Ba₃SrGe₂O₆ in P-3m1, no. 164; r²SCAN+rVV10; volume of the unit cell 220.2 Å³; number of atoms in the cell 12
LiSc₃C₄ in Immm, no. 71; r²SCAN; unit cell volume 186.9 Å³; number of atoms in the cell 16; volume per atom 11.68 Å³